Task: estimate the r²SCAN result for LiZn2Ge (space group Fm-3m, No. 225).
Answer: total magnetic moment per formula unit 0.00 μ_B

Q: What does HSE06 give for Na8Al6Si6O25 (space group P23, No. 195)?
A: The net magnetic moment is 0.00 μB per formula unit.

Q: What does r²SCAN give for MnZn3Pt12 (space group Im-3m, No. 229) (remark: another spin order may be lower)?
A: The magnetic moment per formula unit is 4.40 μB.

Task: estimate the r²SCAN0 result for lanthanum tantalate (space group P2/c, No. 13).
Answer: magnetic moment 0.00 μB per formula unit

Task: estimate the MN15-L result for Fe3Si (space group Fm-3m).
Answer: net magnetic moment 7.10 μB per formula unit

Task: estimate the TASK result for Mn2CoZn (space group F-43m) (remark: another spin order may be lower).
Answer: total spin moment 8.32 μB/formula unit

Task: estimate the PBE result for rutile-type iron(II) fluoride (remark: in its own antiferromagnetic order).
Answer: magnetic moment 0.00 μB per formula unit

Task: estimate the r²SCAN result for Pr2NiZn (space group P21/m, No. 11) (remark: 4f moments left out).
Answer: total magnetic moment per formula unit 0.00 μB

Task: estimate the r²SCAN result for spinel tricobalt tetraselenide (space group Fd-3m, No. 227) (remark: the magnetic order is undecided).
Answer: net magnetic moment 0.00 μB per formula unit

Task: estimate the r²SCAN result for GaGeNbO6 (space group I-4, No. 82).
Answer: magnetic moment 0.00 μB per formula unit

Q: What does r²SCAN give for IrCu4Zn (space group Cmmm, No. 65)?
A: The net moment is 0.00 μB/formula unit.

Task: estimate the r²SCAN result for Zr3Ni2Ge3 (space group Cmcm, No. 63).
Answer: magnetic moment 0.00 μB per formula unit

Task: estimate the r²SCAN+rVV10 result for CaC3Cl2 (space group P-3m1, No. 164).
Answer: net moment per formula unit 0.00 μB

Q: What does r²SCAN give for RaCuO2 (space group Cmcm, No. 63)?
A: The net moment is 0.00 μB/formula unit.

Task: estimate the r²SCAN result for ScVWO7 (space group P21/c, No. 14).
Answer: magnetic moment per formula unit 0.00 μB

Task: estimate the r²SCAN+rVV10 result for jamesonite (Pb4FeSb6S14) (remark: in its own antiferromagnetic order).
Answer: net magnetic moment 0.00 μB/formula unit

Q: What does r²SCAN+U give for NaU3O8 (space group R-3, No. 148)?
A: The total magnetic moment is 3.0 μB per formula unit.

Task: estimate the r²SCAN result for BaSnN2 (space group P63/mmc, No. 194).
Answer: net moment per formula unit 0.00 μB

Task: estimate the PBEsol result for TlPb2 (space group P-3m1).
Answer: net moment per formula unit 0.00 μB

Q: What does PBE give for IrMn (space group P4/mmm, No. 123) (remark: doubtful; other calculations of this phase find no net moment)?
A: The net moment per formula unit is 1.09 μB.

Q: What does r²SCAN give for BaPt2As2 (space group P4/nmm, No. 129)?
A: The net moment is 0.00 μB/formula unit.

Q: What does r²SCAN give for BaRuPtO6 (space group P312, No. 149)?
A: The net magnetic moment is 2.00 μB/formula unit.

Task: estimate the HSE06 result for Na3LiTh2S6 (space group C2/m, No. 12).
Answer: magnetic moment 0.00 μB/formula unit

Task: estimate the HSE06 result for Mn2RhB2 (space group Cmmm, No. 65) (remark: another spin order may be lower).
Answer: net moment 7.86 μB/formula unit

Q: What does r²SCAN give for GdPd4Ag (space group F-43m)?
A: The net moment per formula unit is 7.2 μB.

Q: What does r²SCAN give for Ca4PtAu2Cd (space group P4/mmm)?
A: The magnetic moment is 0.00 μB/formula unit.

Task: estimate the r²SCAN result for La4N3F (space group Cmmm, No. 65).
Answer: magnetic moment per formula unit 0.00 μB

Q: What does r²SCAN+rVV10 give for delafossite copper gallium oxide?
A: The magnetic moment per formula unit is 0.00 μB.

Q: What does r²SCAN give for Ba20Ga5Rh7O44 (space group Pm, No. 6)?
A: The net moment is 12.00 μB/formula unit.

Task: estimate the r²SCAN+rVV10 result for Sr2CaRh (space group Cmcm).
Answer: magnetic moment 0.00 μB/formula unit

Task: estimate the PBEsol result for Co4PtAl3 (space group P4mm, No. 99) (remark: another spin order may be lower).
Answer: magnetic moment 4.91 μB/formula unit

Q: What does r²SCAN+rVV10 give for Bi2O2(SO3) (space group P1, No. 1)?
A: The magnetic moment is 0.00 μB per formula unit.